Calculated properties

| formula | symmetry | functional | result |
|---|---|---|---|
| L12 Ni3Fe | Pm-3m | EAM (force field) | unit cell volume 41.47 Å³; number of atoms in the cell 4 |
| half-Heusler ScNiSb | - | PBEsol | volume of the conventional unit cell (12 atoms) 220.0 Å³ |
| rhombohedral CuNb<sub>8</sub>Si<sub>2</sub>S<sub>16</sub>F<sub>6</sub> | No. 160 | vdW-DF3-opt2 | volume of the conventional unit cell (hexagonal axes, Z = 3) 1874 Å³ |
| orthorhombic MoCu<sub>3</sub> | No. 59 | r²SCAN | volume of the unit cell 100.5 Å³; number of formula units Z 2 |
| orthorhombic Ag<sub>2</sub>InTe<sub>3</sub> | No. 44 | r²SCAN | cell volume V 395.3 Å³; number of formula units Z 2 |
| trigonal ordered In<sub>0.5</sub>Ga<sub>0.5</sub>N | No. 156 | PBEsol | conventional cell volume 53.60 Å³; number of atoms in the cell 4 |
| monoclinic PdCu<sub>2</sub>Sb<sub>2</sub> | No. 11 | r²SCAN+rVV10 | unit cell volume (Z = 2) 185.9 Å³ |
| tetragonal LiCoSiO<sub>4</sub> | No. 91 | r²SCAN+U | unit-cell volume (Z = 4) 240.2 Å³; volume per atom 8.580 Å³ |
| 8H-SiC | P63mc | HSE06 | volume of the unit cell (Z = 8) 164.5 Å³ |
| rhombohedral NaTlIn<sub>2</sub>Br<sub>8</sub> | No. 155 | r²SCAN+rVV10 | unit cell volume (hexagonal axes, Z = 3) 1214 Å³ |
| CaSrHf2O6 | P4/mmm | PBEsol | unit cell volume 135.4 Å³; number of atoms in the cell 10 |
| orthorhombic RuIrSe<sub>4</sub> | No. 62 | r²SCAN+rVV10 | cell volume 909.1 Å³; number of formula units Z 8 |
| monoclinic In<sub>3</sub>AlN<sub>4</sub> | No. 6 | r²SCAN | unit cell volume 113.2 Å³; number of formula units Z 1; volume per atom 14.15 Å³ |
| cubic CoPd | No. 221 | MACE-MPA-0 (machine-learned potential) | volume of the conventional unit cell (Z = 1) 27.38 Å³; volume per atom 13.69 Å³ |
| LiRu | P-6m2 | r²SCAN | volume of the unit cell 26.70 Å³; number of atoms in the cell 2 |
| Ni2Al | Cmc21 | LDA | conventional cell volume 133.5 Å³; number of formula units Z 4 |